Simulation summary

r2SCAN meta-GGA run on trigonal Ba4Nb2O9 [P321, no. 150] finished: K0 = 80 GPa